Calculated properties

Within PBEsol, Pt4AlGa3Ge4 (P-43m) (-2% axial strain in the [001] direction) is found to have a volume of 17.5 Å³/atom.